Within r²SCAN, Cs3RbAu4 in Im-3m is found to have a volume of the conventional unit cell of 610.1 Å³, a number of atoms in the cell of 16 and a volume per atom of 38.13 Å³.

ThOTe in P4/nmm, tetragonal was studied in LAK (remark: it relaxed far from the starting structure), where its unit cell volume (Z = 2) equals 155.9 Å³.

Within GGA-PBEsol, FeCo2Pd2 in Cm, monoclinic is found to have a unit cell volume (10 atoms) of 125.4 Å³ and a volume per atom of 12.54 Å³.

Tm3S2 in R-3m, rhombohedral was studied in r²SCAN, where its unit cell volume (hexagonal axes, 15 atoms) equals 339.0 Å³.